Computed values

According to DFT-r2SCAN, AuLa2Ge (P21/m, monoclinic) (remark: metallic, and in good metals electrons carry most of the heat) has a Pugh's ratio B/G of 2.88, a P-wave velocity V_P of 3.41 km/s, a transverse sound velocity of 1.66 km/s, an average sound speed v_avg of 1.86 km/s, a Θ_D of 183 K and a minimum lattice thermal conductivity κ_min of 0.41 W m⁻¹ K⁻¹.
According to r²SCAN+rVV10, Ba3Pd2As2 (Immm) (remark: metallic, and in good metals electrons carry most of the heat) has a Pugh's ratio B/G of 2.39, a P-wave velocity V_P of 3.38 km/s, a transverse sound velocity of 1.75 km/s, an average sound speed v_avg of 1.96 km/s, a Θ_D of 190 K and a minimum lattice thermal conductivity κ_min of 0.41 W m⁻¹ K⁻¹.
According to DFT-r2SCAN, ZnRh3Mg2Y3 (Amm2, orthorhombic) (remark: metallic, and in good metals electrons carry most of the heat) has a Pugh's ratio B/G of 2.68, a P-wave velocity V_P of 4.64 km/s, a transverse sound velocity of 2.32 km/s, an average sound speed v_avg of 2.60 km/s, a Θ_D of 285 K and a minimum lattice thermal conductivity κ_min of 0.70 W m⁻¹ K⁻¹.
At the DFT-r2SCAN level, Au4TiMg (P4/mmm, tetragonal) (remark: metallic, and in good metals electrons carry most of the heat) shows a Pugh's ratio B/G of 3.32, a P-wave velocity V_P of 3.65 km/s, a transverse sound velocity of 1.69 km/s, an average sound speed v_avg of 1.90 km/s, a Θ_D of 219 K and a minimum lattice thermal conductivity κ_min of 0.59 W m⁻¹ K⁻¹.
At the DFT-r2SCAN level, TiRhIr (P63/mmc) (remark: metallic, and in good metals electrons carry most of the heat) shows a Pugh's ratio B/G of 2.71, a P-wave velocity V_P of 5.42 km/s, a transverse sound velocity of 2.69 km/s, an average sound speed v_avg of 3.02 km/s, a Θ_D of 371 K and a minimum lattice thermal conductivity κ_min of 1.0 W m⁻¹ K⁻¹.
According to DFT-r2SCAN, Hf3O3N2 (Cmc21, orthorhombic) has a Pugh's ratio B/G of 2.43, a P-wave velocity V_P of 5.75 km/s, a transverse sound velocity of 2.96 km/s, an average sound speed v_avg of 3.32 km/s, a Θ_D of 410 K and a minimum lattice thermal conductivity κ_min of 1.1 W m⁻¹ K⁻¹.
According to DFT-r2SCAN, Zn2Rh3Ge (P-3m1, trigonal) (remark: metallic, and in good metals electrons carry most of the heat) has a Pugh's ratio B/G of 2.39, a P-wave velocity V_P of 5.52 km/s, a transverse sound velocity of 2.86 km/s, an average sound speed v_avg of 3.20 km/s, a Θ_D of 402 K and a minimum lattice thermal conductivity κ_min of 1.1 W m⁻¹ K⁻¹.
According to DFT-r2SCAN, Zn4IrRh3 (P4/mmm, tetragonal) (remark: metallic, and in good metals electrons carry most of the heat) has a Pugh's ratio B/G of 2.34, a P-wave velocity V_P of 5.20 km/s, a transverse sound velocity of 2.71 km/s, an average sound speed v_avg of 3.04 km/s, a Θ_D of 381 K and a minimum lattice thermal conductivity κ_min of 1.1 W m⁻¹ K⁻¹.
At the DFT-r2SCAN level, YbNi2 (Fd-3m) (remark: metallic, and in good metals electrons carry most of the heat) shows a Pugh's ratio B/G of 2.23, a P-wave velocity V_P of 4.16 km/s, a transverse sound velocity of 2.21 km/s, an average sound speed v_avg of 2.47 km/s, a Θ_D of 300 K and a minimum lattice thermal conductivity κ_min of 0.80 W m⁻¹ K⁻¹.
At the DFT-r2SCAN level, Co2Zr8N (C2/m, monoclinic) (remark: metallic, and in good metals electrons carry most of the heat) shows a Pugh's ratio B/G of 2.14, a P-wave velocity V_P of 5.17 km/s, a transverse sound velocity of 2.77 km/s, an average sound speed v_avg of 3.10 km/s, a Θ_D of 346 K and a minimum lattice thermal conductivity κ_min of 0.84 W m⁻¹ K⁻¹.
According to r²SCAN+rVV10, C14H20Cl2N2Na2O7S2 (C2) has a Pugh's ratio B/G of 1.97, a P-wave velocity V_P of 4.09 km/s, a transverse sound velocity of 2.25 km/s, an average sound speed v_avg of 2.51 km/s, a Θ_D of 347 K and a minimum lattice thermal conductivity κ_min of 1.0 W m⁻¹ K⁻¹.
According to DFT-r2SCAN, Al3Au4MgCa2 (P-4m2, tetragonal) (remark: metallic, and in good metals electrons carry most of the heat) has a Pugh's ratio B/G of 4.54, a P-wave velocity V_P of 3.64 km/s, a transverse sound velocity of 1.50 km/s, an average sound speed v_avg of 1.70 km/s, a Θ_D of 184 K and a minimum lattice thermal conductivity κ_min of 0.49 W m⁻¹ K⁻¹.